1. orthorhombic barium titanium oxide, H_i defect: DFT-HSE06 (remark: further charges may be stable; By its imaginary polar vibration the perfect crystal would distort at 0 K, and these numbers are for the undistorted form) zero phonon line (hole capture at charge 0) 3.33 eV, relaxation energy (hole capture at charge 0) 1.05 eV, mean phonon energy (hole capture at charge 0) 82 meV, lower bound on the Huang Rhys factor (hole capture at charge 0) 12.8, classical barrier to nonradiative capture (hole capture at charge 0) 1.24 eV, emission peak if radiative (hole capture at charge 0) 2.28 eV